First-principles data

When Nb5Pt3O [P6_3/mcm, hexagonal] is calculated with r2SCAN meta-GGA, the lightness in the CIE L*a*b* color space is 80, the a* (CIELAB colour) is -1, the b* (CIELAB color) is 4 and the chroma (C*ab) is 5.
We ran r2SCAN meta-GGA on ScMgPd2 [P4/mmm, tetragonal] and found that its bare conduction-electron plasma energy Ep is 6.25 eV, its smallest principal value of unscreened ħω_p is 6.03 eV, its energy of the lowest plasmon mode is 9.32 eV, its Q_LSP (−ε′/ε″) at 633 nm is 0.46, its solar-weighted absorptance of an optically thick sample is 35 % and its daylight transmittance of a 10 nm film is 43 %.
When cubic Si (111) with a cubic TiW (111) [bcc (111)] overlayer is calculated with r2SCAN+rVV10 (remark: this method failed a lab check: work of separation), the interface separation energy is 4.60 J m-2.
When PtS2Cl2 [C2/m, monoclinic] is calculated with r2SCAN+rVV10, the elastic constant C44 is 64.1 GPa, the elastic constant C55 is 18.4 GPa, the elastic constant C66 is 9.5 GPa, the elastic constant C15 is 6.4 GPa, the elastic constant C25 is -10.4 GPa and the elastic constant C35 is -8.7 GPa.
When Pt3Ru3GeSi2 [P-62m, hexagonal] is calculated with PET-OMAD-S (machine-learned potential), the lowest zone-centre optic mode frequency (negative when imaginary) is 42.77 cm^-1.
When Mg10AuBi4 [I4/m, tetragonal] is calculated with r2SCAN+rVV10, the shear modulus G is 6.7 GPa, the elastic modulus is 19.0 GPa, the Poisson ratio is 0.42, the density ρ is 5.29 g/cm³, the modulus of hydrostatic compression is 40.3 GPa and the universal anisotropic index is 1.5.
When an O_F center in beta-yttrium trifluoride (4c site (0.48, 0.25, 0.91)) is calculated with r2SCAN with HSE06 band edges, the no-phonon line energy for electron trapping by the defect in charge state 0 is 6.07 eV, the E_rel (e⁻ capture at q = 0) is 1.83 eV, the average phonon energy ⟨ħω⟩ for electron trapping at a defect of charge 0 is 40 meV, the lower limit of the Huang-Rhys parameter for electron capture at q = 0 is 46.1 and the free-to-bound emission peak (radiative electron capture, initial q = 0) is 4.24 eV.
When Ti4ZnB6 [Cmmm, orthorhombic] is calculated with r2SCAN meta-GGA, the electrical resistivity at 300 K is 19 μΩ-cm.
When β-tin(II) selenide (at 0.5 GPa) is calculated with r2SCAN+rVV10, the lattice parameter a is 4.235 Å, the lattice parameter b is 11.71 Å, the c is 4.210 Å, the density ρ is 6.288 g/cm³, the average nearest-neighbor distance is 2.702 Å and the minimum first-shell distance around Se is 2.702 Å. Measurements on SnSe (orthorhombic distorted rock salt, Pnma) at ambient pressure find a density of 6.18 g/cm³ (300 K).
We ran r2SCAN meta-GGA on Y3NiPt2In3 [P-62m, hexagonal] and found that its resistivity × MFP, worst axis is 21.0 ×10⁻¹⁶ Ω m².
When YPt2GeSi [P4/nmm] is calculated with r2SCAN meta-GGA (remark: metallic, and in good metals electrons carry most of the heat), the Pugh's ratio B/G is 4.66, the vl is 4.27 km s⁻¹, the transverse elastic wave velocity vt is 1.74 km s⁻¹, the average sound speed v_avg is 1.97 km s⁻¹, the Debye temp. is 225 K and the minimum lattice thermal conductivity is 0.63 W/(m·K).
We ran r2SCAN+rVV10 with HSE06 band edges on I4/mmm Sr2TiO4(001) on Ibam SiS2(110), fit 2 and found that its VBO (film relative to the substrate) is 1.89 eV and its CBO (film relative to the substrate) is 1.55 eV.
We ran G0W0 with spin-orbit coupling on Pb3Ta4O13 [R3m, rhombohedral] and found that its calculated bandgap is 4.3 eV.
When 3C-barium ruthenium trioxide is calculated with r2SCAN meta-GGA, the mean vibrational wavenumber of the Ba sublattice is 115 cm^-1, the mean vibrational wavenumber of the Ru sublattice is 229 cm^-1 and the mean vibrational wavenumber of the O sublattice is 350 cm^-1.
We ran r2SCAN meta-GGA on a Va_V^× center in V2Se3 [P2_1/m, monoclinic] (in the vanadium-rich limit, 2e position at fractional coordinates 0.11, 0.25, 0.14) and found that its energy of formation with atoms fixed at their unrelaxed positions is 3.38 eV and its net moment change is 4.2 μB.
We ran r2SCAN meta-GGA on ordered SrHf0.5Zr0.5As2 [P2/m, monoclinic] and found that its elastic constant C11 is 135 GPa, its elastic constant C12 is 35.6 GPa, its elastic constant C13 is 46.9 GPa, its elastic constant C22 is 136 GPa, its elastic constant C23 is 47.2 GPa and its elastic constant C33 is 133 GPa.
We ran r2SCAN meta-GGA on ZrCoPdZn [F-43m, cubic] and found that its shortest Co–Zn bond length is 2.71 Å, its shortest Zr–Co bond length is 2.71 Å and its shortest Zr–Pd bond length is 2.71 Å.
We ran r2SCAN meta-GGA on BaSr5Au6 [Cmmm, orthorhombic] and found that its formation energy from the elements is -0.8 eV per atom.
We ran r2SCAN meta-GGA on ThCoBi [F-43m, cubic] and found that its electron DOS effective mass is 2.0 m_0, its NC (300 K) is 6.9e+19 per cm³, its energy separation between the two lowest conduction bands is 0.33 eV, its hole eff. mass is 1.3 m_0, its mh* (DOS) is 5.4 m_0 and its effective valence band density of states (300 K) is 3.1e+20 per cm³.
We ran HSE06 hybrid DFT on KMnScF6 [P-31c, trigonal] and found that its calculated smallest direct gap is 5.71 eV.
We ran HSE06 hybrid DFT on ordered MoOI0.5Br1.5 [P1, triclinic] and found that its calculated bandgap is 0.0 eV.
When La2Pt5Ga4 [Fmmm, orthorhombic] is calculated with r2SCAN meta-GGA, the Ga 4s orbital occupancy per atom is 1.2, the band center ε_4s − EF of occupied Ga states is -7.27 eV, the Ga 4p orbital occupancy per atom is 2.2 and the band center ε_4p − EF of occupied Ga states is -3.76 eV.
We ran r2SCAN+rVV10 on ZnBeTe2 [R3m, rhombohedral] and found that its shear modulus G is 32 GPa and its elastic modulus is 80 GPa.
We ran r2SCAN meta-GGA on the (010) surface of LiCdGaS3 [Cm] and found that its surface energy γ is 0.4 J m-2.